{"compound": "orthorhombic CuCoSi₂", "space_group": "Pmn2₁, orthorhombic", "method": "PET-OMat-S (machine-learned potential)", "remark": "doubtful: it relaxed to a cell whose proportions differ from the given one's by over 8%", "cell volume V [Å³]": 100.2, "number of atoms in the cell": 8, "volume per atom [Å³]": 12.53}